First-principles data

We ran DFT-HSE06 on Co2In2O7 (space group I41/amd) and found that its calculated band-gap energy is 1.88 eV.
When CsAgAu2Se2 (space group C2/m) is calculated with DFT (LDA), the volume is 28.2 A^3/atom.
We ran DFT-r2SCAN on CoSb2-type iridium pernitride and found that its formation enthalpy is 0.29 eV per atom.
We ran r2SCAN+U on YbPuSi2O7 (space group C2) and found that its magnetic moment per atom is 0.00 μB/atom.
When Ti8InBi2 (space group C2/m) is calculated with DFT-r2SCAN, the density of electronic states at εF is 0.51 per eV per atom.
We ran r2SCAN with HSE06 band edges on a vacant sulfur site (Vac_S) in AgMg2GaS4 (space group I-42m) (in the growth that favours it most) and found that its formation energy at the VBM for charge state +2 is 0.04 eV, its formation energy at the VBM for charge state +1 is 1.79 eV, its formation energy at the VBM for charge state 0 is 2.49 eV, its formation energy at the VBM for charge state -1 is 5.54 eV and its formation energy at the VBM for charge state -2 is 9.17 eV.
We ran r2SCAN+U shifted to the HSE06 gap on La2NiPtO6 (space group C2/m) and found that its refractive index nb at 589 nm is 2.37, its RI at 589 nm (vibration direction 20° from a) is 2.38 and its refractive index at 15° from [001] at a wavelength of 589 nm is 2.44.
We ran r2SCAN + spin-orbit coupling on p-type carriers in Mg2ZnP2 (space group P3m1) and found that its maximum S²σ/τ at 300 K for abs(S) ≥ 100 μV/K is 8.1 ×10¹⁰ W/(m K² s).
When Ag4Bi3InS8 (space group R-3m) is calculated with DFT-r2SCAN, the K/G is 4.66, the longitudinal sound velocity vL is 3.57 km/s, the transverse sound velocity is 1.46 km/s, the average elastic wave velocity vm is 1.65 km/s, the Debye temperature θD is 176 K and the minimum lattice contribution to the thermal conductivity is 0.46 W/(m·K).
We ran DFT-r2SCAN on ScZrZn6 (space group P-6m2) and found that its shear modulus G is 27.4 GPa, its E is 75.4 GPa, its Poisson's ratio is 0.37, its crystal density is 6.84 g/cc, its bulk modulus (K) is 100 GPa and its universal anisotropic index is 4.3.
When BaSrCaH4Cl2 (space group P4/nmm) is calculated with r2SCAN+U ΔSCF, scaled to measurement, the estimated lowest 4f→5d absorption energy of Ce³⁺ is 1.76 eV.
We ran r2SCAN+rVV10 on Au(111) on ZrO2(100) (polar orthorhombic hafnia structure) (remark: this method failed a lab check: a work of adhesion's change between two substrates) and found that its W_sep is 0.64 J/m^2, its work of adhesion (capped at twice the metal surface energy) is 0.64 J/m^2 and its Young's contact angle is 119 degrees.
When C3H9SBr (space group P21/m) is calculated with r2SCAN+rVV10 shifted to the HSE06 gap, the refractive index at 36° from [001] at a wavelength of 589 nm is 1.70, the refractive index nb at 589 nm is 1.75 and the RI at 589 nm (vibration direction 33° from a) is 1.76.
We ran r2SCAN+U shifted to the HSE06 gap on CuCoFeF6 (space group P42nm) and found that its refractive index for 589 nm light polarised normal to the c axis is 1.10 and its refractive index along the c axis at 589 nm is 0.76.
When selenium-site chlorine (Cl_Se) in monoclinic indium monoselenide (in the growth that favours it most) is calculated with r2SCAN+rVV10 with HSE06 band edges, the formation energy at the VBM for charge state +1 is -0.49 eV and the formation energy at the VBM for charge state 0 is 1.07 eV.
When Sc4GeAsTe2 (space group P2/m) is calculated with DFT-r2SCAN, the bulk elastic modulus is 76 GPa.